compound	space group	theory	remark	energy of mixing from MgZn5Se4Te2 and MgHg5Se4Te2 in the P31m structure [meV/atom]
MgZn2Hg3Se4Te2	Cm	HSE06	doubtful: it includes the strain energy of another functional's geometry	0.389